Calculated properties

r²SCAN predicts that the (10-11) surface of NaNdS2 [R-3m] (ending in half a plane of Na over S, from the bulk band edges) (remark: 4f levels left out) has a conduction band minimum below the vacuum level of 2.9 eV.
PBEsol predicts that RhPdO2 [R-3m] has a DOS within ~0.2 eV of E_F of 0.164 states/eV per atom and a ⟨v_F⟩ of 5.355 10⁵ m/s.
r²SCAN gives Ti₂TaMo₃ [No. 65] a DOS(E_F) (with SOC) of 1.52 per eV per atom.
Experimentally, Mg2Ga (P-62c) at ambient pressure has a density of 3.25 g/cm³ (single crystal, X-ray density). PBEsol gives Mg₂Ga [No. 190] (at 2 GPa) a mass per unit volume of 3.460 g/cm3, a nearest-neighbor distance averaged over all atoms of 2.788 Å, a distance from gallium to the furthest atom in its first coordination sphere of 2.960 Å and a relative volume variation of -3.759 %.